Simulation summary

r2SCAN predicts that monoclinic Ca$_2$Au$_2$Zn$_3$ [#12] has a hull distance of 47 meV atom⁻¹, an E$_{coh}$ of 2.74 eV per atom, a Fermi-level density of states of 0.41 per eV per atom, a bare Sommerfeld coefficient of 6.79 mJ/(mol K²), a ρ of 7.88 g/cm3 and a heat of formation with spin-orbit effects included of -0.551 eV per atom.
r2SCAN+rVV10 predicts that monoclinic Cs$_2$Cu$_2$Br$_5$ [#12] has a hull distance of 14 meV atom⁻¹, an E$_{coh}$ of 3.06 eV per atom, a Fermi-level density of states of 0.13 per eV per atom, a bare Sommerfeld coefficient of 2.70 mJ/(mol K²) and a ρ of 4.64 g/cm3.
r2SCAN predicts that NiP4 [P21/c] has a hull distance of 42 meV atom⁻¹, an E$_{coh}$ of 3.86 eV per atom, a Fermi-level density of states of 0.46 per eV per atom, a bare Sommerfeld coefficient of 5.40 mJ/(mol K²) and a ρ of 4.02 g/cm3.
r2SCAN gives monoclinic BaAg$_2$Zn$_3$ [#12] a hull distance of 83 meV atom⁻¹, an E$_{coh}$ of 2.19 eV per atom, a Fermi-level density of states of 0.39 per eV per atom, a bare Sommerfeld coefficient of 5.52 mJ/(mol K²) and a ρ of 6.84 g/cm3.
r2SCAN gives monoclinic CaLa$_8$Co$_4$ [#12] a hull distance of 82 meV atom⁻¹, an E$_{coh}$ of 4.01 eV per atom, a Fermi-level density of states of 0.78 per eV per atom, a bare Sommerfeld coefficient of 23.8 mJ/(mol K²) and a ρ of 5.54 g/cm3.
r2SCAN predicts that trigonal AcRhSnO$_6$ [#163] has a hull distance of 81 meV atom⁻¹, an E$_{coh}$ of 5.19 eV per atom, a Fermi-level density of states of 0.19 per eV per atom, a bare Sommerfeld coefficient of 3.96 mJ/(mol K²), a ρ of 6.91 g/cm3 and a heat of formation with spin-orbit effects included of -1.936 eV per atom.
r2SCAN gives tetragonal CrFe$_3$Ir$_4$ [#139] a hull distance of 32 meV atom⁻¹, an E$_{coh}$ of 5.93 eV per atom, a Fermi-level density of states of 0.59 per eV per atom, a bare Sommerfeld coefficient of 11.20 mJ/(mol K²), a ρ of 15.38 g/cm3 and a heat of formation with spin-orbit effects included of -0.180 eV per atom.
r2SCAN predicts that La2Ni4CuP3 [P-4m2] has a hull distance of 51 meV atom⁻¹, an E$_{coh}$ of 4.96 eV per atom, a Fermi-level density of states of 0.48 per eV per atom, a bare Sommerfeld coefficient of 11.3 mJ/(mol K²) and a ρ of 7.23 g/cm3.
r2SCAN gives orthorhombic LaPdCu$_2$Ga$_2$ [#65] a hull distance of 81 meV atom⁻¹, an E$_{coh}$ of 4.07 eV per atom, a Fermi-level density of states of 0.53 per eV per atom, a bare Sommerfeld coefficient of 7.56 mJ/(mol K²) and a ρ of 8.20 g/cm3.
r2SCAN gives tetragonal HfCoAl$_5$ [#123] a hull distance of 0.0 meV atom⁻¹, an E$_{coh}$ of 4.59 eV per atom, a Fermi-level density of states of 0.29 per eV per atom, a bare Sommerfeld coefficient of 4.83 mJ/(mol K²), a ρ of 5.61 g/cm3 and a heat of formation with spin-orbit effects included of -0.438 eV per atom.
r2SCAN gives orthorhombic Ta$_4$CoC$_2$ [#63] a hull distance of 45 meV atom⁻¹, an E$_{coh}$ of 7.95 eV per atom, a Fermi-level density of states of 0.52 per eV per atom, a bare Sommerfeld coefficient of 8.61 mJ/(mol K²), a ρ of 14.49 g/cm3 and a heat of formation with spin-orbit effects included of -0.558 eV per atom.
r2SCAN predicts that hexagonal Hf$_3$Ni$_2$Cu$_4$ [#189] has a hull distance of 8 meV atom⁻¹, an E$_{coh}$ of 5.19 eV per atom, a Fermi-level density of states of 0.50 per eV per atom, a bare Sommerfeld coefficient of 10.62 mJ/(mol K²), a ρ of 11.48 g/cm3 and a heat of formation with spin-orbit effects included of -0.310 eV per atom.
r2SCAN gives LaNiRhGaSn [P4/nmm] a hull distance of 41 meV atom⁻¹, an E$_{coh}$ of 4.72 eV per atom, a Fermi-level density of states of 0.67 per eV per atom, a bare Sommerfeld coefficient of 7.90 mJ/(mol K²), a ρ of 8.33 g/cm3 and a heat of formation with spin-orbit effects included of -0.700 eV per atom.
r2SCAN predicts that tetragonal La$_2$YGe$_2$ [#127] has a hull distance of 39 meV atom⁻¹, an E$_{coh}$ of 4.84 eV per atom, a Fermi-level density of states of 0.26 per eV per atom, a bare Sommerfeld coefficient of 3.10 mJ/(mol K²) and a ρ of 6.06 g/cm3.
r2SCAN gives CaCu2Al2 [P4/nmm] a hull distance of 58 meV atom⁻¹, an E$_{coh}$ of 3.69 eV per atom, a Fermi-level density of states of 0.45 per eV per atom, a bare Sommerfeld coefficient of 5.25 mJ/(mol K²) and a ρ of 4.13 g/cm3.
r2SCAN gives RhAsO4 [Cmmm] a hull distance of 36 meV atom⁻¹, an E$_{coh}$ of 4.36 eV per atom, a Fermi-level density of states of 0.08 per eV per atom, a bare Sommerfeld coefficient of 1.08 mJ/(mol K²) and a ρ of 6.75 g/cm3.
r2SCAN gives trigonal ScHf$_2$N$_3$ [#164] a hull distance of 11 meV atom⁻¹, an E$_{coh}$ of 7.22 eV per atom, a Fermi-level density of states of 0.24 per eV per atom, a bare Sommerfeld coefficient of 3.42 mJ/(mol K²), a ρ of 10.68 g/cm3 and a heat of formation with spin-orbit effects included of -2.031 eV per atom.
r2SCAN+rVV10 gives Rb2PtI5 [Cmmm] a hull distance of 37 meV atom⁻¹, an E$_{coh}$ of 2.82 eV per atom, a Fermi-level density of states of 0.08 per eV per atom, a bare Sommerfeld coefficient of 1.52 mJ/(mol K²), a ρ of 4.95 g/cm3 and a heat of formation with spin-orbit effects included of -0.921 eV per atom.
r2SCAN predicts that tetragonal Ti$_4$CrRu$_3$ [#123] has a hull distance of 23 meV atom⁻¹, an E$_{coh}$ of 5.76 eV per atom, a Fermi-level density of states of 0.51 per eV per atom, a bare Sommerfeld coefficient of 9.60 mJ/(mol K²) and a ρ of 7.87 g/cm3.
r2SCAN gives tetragonal LaY$_2$Cu$_2$ [#127] a hull distance of 97 meV atom⁻¹, an E$_{coh}$ of 4.09 eV per atom, a Fermi-level density of states of 1.20 per eV per atom, a bare Sommerfeld coefficient of 14.20 mJ/(mol K²) and a ρ of 6.04 g/cm3.
r2SCAN gives Pt3In2Ga2 [C2/m] a hull distance of 67 meV atom⁻¹, an E$_{coh}$ of 4.53 eV per atom, a Fermi-level density of states of 0.30 per eV per atom, a bare Sommerfeld coefficient of 4.90 mJ/(mol K²), a ρ of 12.61 g/cm3 and a heat of formation with spin-orbit effects included of -0.572 eV per atom.
r2SCAN predicts that Ca2LaPt9 [R-3m] has a hull distance of 1 meV atom⁻¹, an E$_{coh}$ of 5.86 eV per atom, a Fermi-level density of states of 0.59 per eV per atom, a bare Sommerfeld coefficient of 16.7 mJ/(mol K²), a ρ of 14.68 g/cm3 and a heat of formation with spin-orbit effects included of -0.899 eV per atom.
r2SCAN predicts that orthorhombic YSc$_3$ [#25] has a hull distance of 38 meV atom⁻¹, an E$_{coh}$ of 4.01 eV per atom, a Fermi-level density of states of 0.88 per eV per atom, a bare Sommerfeld coefficient of 8.28 mJ/(mol K²) and a ρ of 3.43 g/cm3.
r2SCAN gives orthorhombic CaZn$_7$Al$_5$ [#44] a hull distance of 77 meV atom⁻¹, an E$_{coh}$ of 2.42 eV per atom, a Fermi-level density of states of 0.29 per eV per atom, a bare Sommerfeld coefficient of 8.7 mJ/(mol K²) and a ρ of 4.89 g/cm3.